Calculated properties

## barium cadmium antimonide BaCdSb2 (#139)
r²SCAN+rVV10 results
maximum phonon frequency ω_max at the Gamma point (no NAC): 158 cm^-1
min. optical phonon freq.: -143 cm^-1